Simulation summary

Formula & Symmetry & Theory & Remark & Result \\
\hline
LaNi$_2$O$_4$ & I4$_1$/a & DFT-PBEsol & - & volume of the unit cell 318.8 Å³; number of formula units Z 4; volume per atom 11.39 Å³ \\
Hf$_4$ZrC$_4$ & I4/m & DFT-r2SCAN & - & volume of the unit cell 252.7 Å³; number of atoms in the cell 18 \\
Ni$_7$PtGa$_{16}$S$_{32}$ & Cm & r2SCAN+rVV10 & - & volume of the unit cell 2175 Å³; number of formula units Z 2 \\
Zr$_4$Mo$_3$Re$_3$Tc$_2$ & P$\bar{6}$m2 & DFT-PBEsol & - & volume of the unit cell 207.1 Å³; number of formula units Z 1; volume per atom 17.26 Å³ \\
LuHfO$_3$F & P2$_1$ & DFT-HSE06 & - & volume of the unit cell (Z = 2) 143.3 Å³ \\
HgMg$_3$Se$_2$Te$_2$ & R3m & DFT-r2SCAN & - & volume of the unit cell (hexagonal axes) 729.3 Å³; number of atoms in the cell 24; volume per atom 30.39 Å³ \\
Cd4Se3S & P-43m & DFT-PBE & - & volume of the unit cell 230.9 Å³; number of atoms in the cell 8 \\
CoPt$_2$Ge$_4$ & C2/m & SevenNet-l3i5 (machine-learned potential) & - & volume of the unit cell (Z = 2) 227.9 Å³ \\
TiSSe & P3m1 & PBE+D3(BJ) & - & volume of the unit cell 236.3 Å³; number of formula units Z 4 \\
Al1 Bi5 Ga4 & I$\bar{4}$, #82 & PET-MAD-S 1.6 (machine-learned potential) & - & volume of the unit cell (20 atoms) 643.8 Å³ \\
Co$_2$HfSi$_2$ & I4/mmm & HSE12s & - & volume of the unit cell (10 atoms) 128.7 Å³; volume per atom 12.87 Å³ \\
SnSTe & P$\bar{6}$m2 & PBE+D3(BJ) & - & volume of the unit cell 151.2 Å³; number of atoms in the cell 6 \\
LaCoO$_2$Se & Pmm2 & CHGNet 0.3.0 (machine-learned potential) & doubtful: it relaxed to a cell whose proportions differ from the given one's by over 8% & volume of the unit cell (Z = 1) 85.79 Å³ \\
Ca3FeO & Pm-3m & PET-OMat-S (machine-learned potential) & - & volume of the unit cell (5 atoms) 115.7 Å³; volume per atom 23.15 Å³ \\
Ba$_2$Sr$_3$In$_2$ & C2/m & DFT-r2SCAN & - & volume of the unit cell (Z = 2) 626.6 Å³ \\
BaPdS$_2$ & Cmcm & optB86b-vdW & - & volume of the unit cell 401.9 Å³; number of atoms in the cell 16; volume per atom 25.12 Å³ \\